Simulation summary

formula & space group & functional & remark & net magnetic moment [μB/formula unit] \\
\hline
BaSn & Pm-3m & r2SCAN & - & 0.00 \\
Ba₃IrO₅ & P4/mmm, tetragonal & r2SCAN & the magnetic order is undecided & 0.87 \\
NaCrS2 & P63mc & PBE & - & 0.00 \\
ferroelectric LiTaO3 & R3c & r2SCAN & - & 0.00 \\
BaFe₂TiO₆ & R3̄c, rhombohedral & r2SCAN & - & 0.00 \\
Hf₂N₂S & P3̄m1, trigonal & r2SCAN & - & 0.00 \\
Ti₃SBr₄Cl₃ & P3, trigonal & r²SCAN+U+rVV10 & - & 3.00 \\
Rb₃FeS₃ & P2₁/c, monoclinic & r²SCAN+rVV10 & - & 0.00 \\
Pb₁₅Ti₁₆ReO₄₈ & Cm, monoclinic & r2SCAN & the magnetic order is undecided & 0.00 \\
LiGdS₂ & R3̄m, rhombohedral & HSE06 & other calculations of this phase find no net moment & 7.0 \\
CsCuMgAl₄Ge₄S₁₂ & I4̄, tetragonal & r²SCAN+rVV10 & - & 0.00 \\
TaFe3 & Fm-3m & OFR2 & - & 5.05 \\
Tl₂TeBr₆ & P4/mnc, tetragonal & r2SCAN & - & 0.00 \\
CrFeGe & Pnma, orthorhombic & r2SCAN & - & 0.00 \\
CsCl-type HfCo & - & rev-vdW-DF2 & not the ground state & 0.63 \\
Ca4Ru6O19 & I23 & r2SCAN & - & 0.00 \\
Sr₂FeCuP₂ & P6̄m2, hexagonal & MS0 & not the ground state; doubtful: the cell isn't fully relaxed & 3.21 \\
Sc₂Fe & I4/mmm, tetragonal & r2SCAN & the magnetic order is undecided & 0.00 \\
Ca2Gd3Pt2Sb & I-42m & r2SCAN & - & 23.11 \\
TiNi & P31m, trigonal & PBEsol & the magnetic order is undecided & 0.00 \\
Ca₃InSb₃ & Cm, monoclinic & BEEF-vdW & - & 0.00 \\
FeTaTe2 & Cm & r²SCAN+rVV10 & - & 0.00 \\
Pb₂Bi₂Cu₂O₄TeSe & P4/nmm, tetragonal & r²SCAN+rVV10 & - & 0.00 \\
CaPb₂O₃ & Immm, orthorhombic & r2SCAN & - & 0.00 \\